Formula, Symmetry, System, Theory, Remark, Result
Nd-Fe-Sn compound Nd3FeSn, Pm-3m, -, PET-OMat-S (machine-learned potential), -, isotropic aggregate V_P 3.187 km/s; aggregate shear-wave velocity V_S 1.716 km/s; Debye characteristic temperature from elastic data 187.2 K
Ba3La4O9, R3, -, DFT-HSE06, -, computed band gap E_g 4.4 eV
PbCdBr4, I41/a, -, r²SCAN+rVV10, -, mass density 5.67 g/cm^3; signed distance to the hull of all other phases (positive above) 44 meV/atom; cohesive energy of the solid 2.73 eV/atom
zirconium vanadium iron boride (Zr2VFe5B2), P4/mbm, -, DFT-r2SCAN, -, density of states at the Fermi level 0.75 per eV per atom
BaOSb2Sr3, I4mm, -, DFT-PBEsol, doubtful, static dielectric constant ε_0 21
BiBrCdS2, C2/m, electrons as charge carriers, HSE06 with spin–orbit coupling, -, peak τ-scaled power factor σS²/τ at room temperature 8.0 ×10¹⁰ W/(m K² s); peak τ-scaled power factor σS²/τ at 600 K 16 ×10¹⁰ W/(m K² s); peak τ-scaled power factor σS²/τ at 900 K 20 ×10¹⁰ W/(m K² s)
Ruddlesden–Popper Ba3O7Sn2, -, -, Boltzmann equation in r²SCAN, -, "wave-like tunneling fraction of the lattice thermal conductivity at room temperature calculated with r2SCAN 5.46 %; κ_L,max/κ_L,min at room temperature (r2SCAN, BTE) 1.87; minimum over directions of the lattice thermal conductivity κ_l at room temperature from r2SCAN Boltzmann transport 3.35 W/(m K); r2SCAN average phonon linewidth-to-frequency ratio at room temperature 2.4 %; r2SCAN BTE lattice thermal conductivity at room temperature, averaged over x, y and z 5.29 W/(m K)"
cobalt nickel germanide (CoNi2Ge4), R-3m, lattice parameters set to PdNi2Ge4 values, DFT-PBEsol, -, DOS near E_F (about ±0.2 eV) 0.456 states/eV per atom
Pd-Pt-Cu compound Pd5Pt6Cu, Immm, -, DFT-r2SCAN, -, formation enthalpy -0.1 eV/atom
gold monosulfide, C2/m, at a temperature of 600 K, r²SCAN+rVV10, -, phonon frequency below which 50% of the heat is carried 93 cm⁻¹; phonon frequency below which 90% of the heat is carried 137 cm⁻¹
orthorhombic gadolinium trifluoride, -, -, DFT-r2SCAN, -, root-mean-square displacement of Gd along one axis at 0 K 0.030 Å; root-mean-square displacement of F along one axis at 0 K 0.060 Å
C10H14MnN8O2, P-1, -, r²SCAN+rVV10, -, convex hull distance ΔE_hull 222 meV/atom; cohesive energy of the solid 4.67 eV/atom; mass density 1.62 g/cm^3